Simulation summary

With r2SCAN, we obtain for a film of TaB on SiGe (100) an interface energy of 1.90 J/m2.

Calculations on a film of Ta₂Si on Si (100), with Ir segregated at the interface with r2SCAN yield an interface energy of 1.02 J/m2.

With r2SCAN, we obtain for Pd on Ga2AsSb(110) an interface energy of -2.10 J/m2.

Calculations on a film of Sc₃In on AlGaN₂ (10-10) with r2SCAN yield an interface energy of -1.69 J/m2.

Calculations on Nb5Si3 on AlGaSb2(001) with r2SCAN yield an interface energy of 0.82 J/m2.

With r2SCAN, we obtain for PtPb4 on β-Ga2O3(-201) an interface energy of 0.85 J/m2.

With r2SCAN, we obtain for a film of Nb on AlAs (110) an interface energy of 0.61 J/m2.

With r2SCAN, we obtain for a film of Ca on AlGaAs₂ (110) an interface energy of -2.65 J/m2.

Calculations on a film of Os on In₂AsP (110) with r2SCAN yield an interface energy of 1.35 J/m2.

Calculations on a film of Ta₅As₄ on ZnO (10-10) with r2SCAN yield an interface energy of 0.05 J/m2.

Calculations on a film of Ti₅Si₃ on CdTe (001) with r2SCAN yield an interface energy of 0.67 J/m2.

Calculations on a film of YSb on AlN (000-1) with r2SCAN yield an interface energy of 1.66 J/m2.

Calculations on a film of Gd₃Si₅ on Si (100), with Zr segregated at the interface with r2SCAN yield an interface energy of 0.66 J/m2.

With r2SCAN, we obtain for Be on H-terminated diamond(001) an interface energy of 1.96 J/m2.

With r2SCAN, we obtain for a film of Cr₃Ga on CdS (0001) an interface energy of 1.17 J/m2.

Calculations on a film of Ti₅Sn₃ on H-terminated diamond (111) with r2SCAN yield an interface energy of -0.03 J/m2.

Calculations on a film of AuPb₂ on β-Ga₂O₃ (010) with r2SCAN yield an interface energy of 1.36 J/m2.

With r2SCAN, we obtain for PtSi on O-terminated diamond(001) an interface energy of -1.65 J/m2.

With r2SCAN, we obtain for a film of HfRh on InP (100) an interface energy of 0.15 J/m2.

With r2SCAN, we obtain for a film of PdCoO₂ on CdS (000-1) an interface energy of -1.26 J/m2.

Calculations on a film of RuAl on SiGe (100) with r2SCAN yield an interface energy of 0.43 J/m2.

With r2SCAN, we obtain for a film of Zr₅Si₃ on 6H-SiC (0001) an interface energy of 1.73 J/m2.

Calculations on a film of Ru₂Si on H-terminated diamond (110) with r2SCAN yield an interface energy of 0.84 J/m2.

Calculations on a film of ZrNi on GaN (10-10) with r2SCAN yield an interface energy of 0.02 J/m2.

With r2SCAN, we obtain for a film of ScZn on AlN (10-10) an interface energy of 0.82 J/m2.